Simulation summary

Q: What does DFT (r2SCAN) give for Ga$_{4}$Pb$_{4}$GeS$_{12}$ (space group P-42$_{1}$c)?
A: The stiffness coefficient c$_{11}$ is 50.7 GPa, the stiffness coefficient c$_{12}$ is 28.9 GPa, the stiffness coefficient c$_{13}$ is 15.6 GPa, the stiffness coefficient c$_{33}$ is 42.2 GPa, the stiffness coefficient c$_{44}$ is 16.5 GPa and the stiffness coefficient c$_{66}$ is 25.1 GPa.

Task: estimate the r2SCANh result for AgSrAsS$_{4}$ (space group I-4).
Answer: theoretical direct gap E$_{g}$,dir 2.891 eV

Task: estimate the r2SCAN+rVV10 result for NpFr$_{4}$O$_{5}$ (space group I4).
Answer: energy above the hull (EAH) 0.0 meV per atom, density ρ 8.11 g/cc and formation energy with SOC -2.280 eV per atom

Q: What does DFT (r2SCAN) give for In$_{3}$Rh$_{2}$Mg$_{4}$ (space group C2/m)?
A: The electric field gradient (EFG) V$_{zz}$ at rhodium nuclei is -2.99 ×10²¹ V/m² and the asymmetry parameter η of the Rh EFG tensor is 0.81.

Task: estimate the DFT (r2SCAN) result for Ga$_{4}$CoSr (space group Pmma).
Answer: rigidity modulus 40 GPa and modulus of elasticity 100 GPa

Task: estimate the DFT (r2SCAN) result for Au$_{2}$RbCs$_{3}$P$_{2}$ (space group Pm).
Answer: average of the 2 shortest interatomic distances from the Au site 2.401 angstrom

Task: estimate the r2SCAN+rVV10 result for C$_{12}$H$_{23}$PSe (space group P-1).
Answer: energy above the hull (EAH) 41 meV per atom, E$_{coh}$ per atom 4.28 eV per atom and density ρ 1.49 g/cc

Q: What does DFT-PBEsol give for PtIr2Cu (space group P4/mmm)?
A: The bulk modulus K is 291 GPa.

Q: What does r2SCAN shifted to the HSE06 gap with spin–orbit coupling give for Bi$_{2}$GeO$_{5}$ (space group Cm)?
A: The direct absorption edge (α = 1 μm⁻¹) is 3.10 eV, the theoretical offset of the absorption onset above the band gap is 0.40 eV, the direct absorption edge (α = 10 μm⁻¹) is 3.88 eV, the direct absorption coefficient at 589 nm is 0.00 per μm and the ideal solar cell efficiency for a 0.5 μm thick absorber with direct absorption only is 2.9 %.

Q: What does DFT (r2SCAN) give for Mo$_{13}$ScP$_{9}$ (space group P-6m2)?
A: The bulk resistivity times mean free path along the axis where the product is largest is 35.7 ×10⁻¹⁶ Ω m².

Task: estimate the r2SCAN and HSE06 result for CuLuB$_{5}$O$_{10}$ (space group Ibam).
Answer: highest LO frequency of the IR-active modes 1554 cm⁻¹

Task: estimate the DFT (r2SCAN) result for a Mg contact on ZnSe(001).
Answer: interfacial energy γ -1.50 J/m^2

Task: estimate the DFT (r2SCAN) result for a (100)-oriented surface of Sb$_{3}$O$_{4}$Cl (space group P2/c) (outermost layer a half-occupied layer of Cl, subsurface Sb, from the bulk band edges).
Answer: surface electron affinity (EA) 3.6 eV

Task: estimate the DFT (r2SCAN) result for the O 1s core level of Ga3AlO6 (space group P-1) (reference: IrO2, in space group 136).
Answer: core-level-to-VBM binding energy difference 528.82 eV, core-level shift (CLS) -1.18 eV, initial-state component of the XPS chemical shift -3.29 eV and final-state contribution to the core-level shift 2.11 eV

Q: What does DFT (r2SCAN) give for AlZnMgSc (space group Pmmm)?
A: The electric field gradient (EFG) V$_{zz}$ at scandium nuclei is -1.96 ×10²¹ V/m², the asymmetry parameter η of the Sc EFG tensor is 0.13, the Sc quadrupolar coupling constant C$_{Q}$ (absolute value) is 10.4 MHz, the maximum scandium nuclear quadrupole resonance (NQR) frequency is 2.23 MHz, the electric field gradient (EFG) V$_{zz}$ at magnesium nuclei is 1.32 ×10²¹ V/m² and the asymmetry parameter η of the Mg EFG tensor is 0.13.

Q: What does DFT (r2SCAN) give for Cu$_{5}$Pd$_{2}$Fe (space group Pbam)?
A: The average Bader charge of Fe is 0.66 e, the average Bader charge of Pd is -0.49 e and the average Bader charge of Cu is 0.07 e.